DFT results

Q: What does r²SCAN+rVV10 with HSE06 band edges give for R-3c GaF3(10-11) on Fm-3m BaSe(100), fit 2?
A: The ΔE$_{v}$ (GaF$_{3}$ relative to BaSe) is -5.79 eV and the ΔE$_{c}$ (GaF$_{3}$ relative to BaSe) is -0.699 eV.